Calculated properties

Task: estimate the GGA-PBEsol result for Ti6PtGa in Pm-3.
Answer: formation energy -0.5 eV per atom

Task: estimate the r²SCAN+rVV10 result for Au3 Se1 Te4 Y8 in R-3m.
Answer: formation energy -1.4 eV per atom

Q: What does HSE06+D3 give for Bi2 O6 Sr1 in P-31m?
A: The formation energy is -1.4 eV per atom.

Q: What does DFT-LDA give for Hf1 Se6 V1 Zr1 in R3 (remark: doubtful: it includes the strain energy of another functional's geometry)?
A: The formation energy is -1.1 eV per atom.

Q: What does MS2 give for S1 Se1 Zr1 in P21/m (remark: doubtful: it includes the strain energy of another functional's geometry)?
A: The formation energy is -1.6 eV per atom.

Task: estimate the r²SCAN0 result for NaCaP in P-62m.
Answer: formation energy -1.0 eV per atom

Q: What does vdW-DF-cx give for half-Heusler LuPtBi in F-43m?
A: The formation energy is -1.0 eV per atom.

Task: estimate the SevenNet-0+D3(BJ) (machine-learned potential) result for I4 Na1 Rb2 Tl1 in P2/m.
Answer: formation energy -1.5 eV per atom

Q: What does r²SCAN give for Bi1 Br6 La1 in P-6?
A: The formation energy is -1.5 eV per atom.

Q: What does r²SCAN give for Fr1 Te2 V1 in C2/c?
A: The formation energy is -0.8 eV per atom.

Q: What does vdW-DF-cx give for As1 B2 In2 Sb3 in P3m1?
A: The formation energy is 0.4 eV per atom.

Q: What does r²SCAN give for Fe14GaGe in Cmmm?
A: The formation energy is 0.0 eV per atom.

Q: What does PET-OMat-S (machine-learned potential) give for Mg1 Si1 Zn1 in Pmmn (2:2 superlattice)?
A: The formation energy is 0.0 eV per atom.

Task: estimate the GGA-PBEsol result for C1 S3 Y4 in I4/mmm.
Answer: formation energy -1.8 eV per atom

Q: What does r²SCAN give for Fe4 Ti5 W1 in P4/mmm?
A: The formation energy is -0.1 eV per atom.

Q: What does r²SCAN give for Ag2 Au1 Ca3 in Cmmm?
A: The formation energy is -0.5 eV per atom.

Q: What does r²SCAN give for K3Mo2O6F3 in P63/mmc?
A: The formation energy is -2.5 eV per atom.